Simulation summary

formula	symmetry	functional	result
MgCd3Sb2As6	P1	r2SCAN+rVV10	volume of the unit cell 312.5 Å³; number of formula units Z 1; volume per atom 26.04 Å³
CaBeSbH	P3m1	PET-OMAD-S (machine-learned potential)	volume of the unit cell 66.75 Å³; number of atoms in the cell 4; volume per atom 16.69 Å³
RhTiSc	P4/nmm	r2SCAN+SOC	volume of the unit cell (6 atoms) 106.3 Å³
Hf5TaO12	C2/m	r²SCAN	volume of the unit cell (36 atoms) 443.4 Å³
Sn3Sc	Cmcm	r²SCAN	volume of the unit cell 395.0 Å³; number of atoms in the cell 16
zinc-blende aluminum arsenide	F-43m	GGA-PBEsol	volume of the unit cell 183.4 Å³; number of formula units Z 4; volume per atom 22.92 Å³
In2Ca	Fd-3m	GGA-PBEsol	volume of the unit cell 629.4 Å³; number of formula units Z 8
Ru5WSc4	P4/m	r²SCAN	volume of the unit cell (Z = 1) 160.1 Å³; volume per atom 16.01 Å³
Bi2FeRuO6	R3	GGA-PBE	volume of the unit cell (hexagonal axes, 30 atoms) 385.4 Å³
Al4SiC4	Pnma	r²SCAN	volume of the unit cell 402.1 Å³; number of atoms in the cell 36
Al5InSb6	C222	PET-OMat-S+D3(BJ) (machine-learned potential)	volume of the unit cell (Z = 2) 720.3 Å³
InMg2CaO	P4/mmm	r2SCAN+D3(BJ)	volume of the unit cell 90.95 Å³; number of formula units Z 1